Calculated properties

Ba2GdInSe5 in Cmc21 by r2SCAN+rVV10 -> bulk modulus B 40 GPa